First-principles data

Sc2InBN4 [Pm] was studied in PBE0, where its lowest optical phonon at the zone centre (negative if imaginary) equals -563.7 cm⁻¹.

RbCsPtF6 [P312] was studied in DFT (r2SCAN), where its lowest optical phonon at the zone centre (negative if imaginary) equals -49.48 cm⁻¹.

FeZr₆Cl₁₄ [Cmce] was studied in hybrid DFT (HSE06), where its calculated least direct gap equals 2.32 eV and its calculated band gap with spin-orbit coupling equals 2.28 eV.

Cu₃AgZn₂Si₂Te₈ [C2] (+1% equibiaxial strain in (010), other strain components zero) was studied in DFT (PBEsol), where its median energy of the optical transitions equals 2.888 eV, its energy relative to the unstrained cell equals 1.906 meV/atom and its mean in-plane stress, positive in tension equals 1.162 GPa.